First-principles data

## Fe<sub>2</sub>Co<sub>5</sub>Ge in Pbam
r2SCAN results
net magnetic moment μ: 1.72 Bohr magnetons per atom

## Nb<sub>4</sub>Cr<sub>2</sub>RuPd in Pm
rMS-RPBEl results
net magnetic moment μ: 0.34 Bohr magnetons per atom